Compound  Space group  Case  Theory  Result
rutile vanadium dioxide  P4₂/mnm, #136  Br_O defect, site fraction 1/16  PBEsol  electronic density of states near the Fermi level (within about 0.4 eV) 0.525 states/eV per atom; spin polarization near E_F 59.83 %; total magnetic moment per cell 6.994 μ_B; highest spin magnetic moment among all atomic sites 1.140 μ_B
Ta₂Nb₂GeP₇  P1, #1  -  SCAN  electronic density of states near the Fermi level (within about 0.4 eV) 0.311 states/eV per atom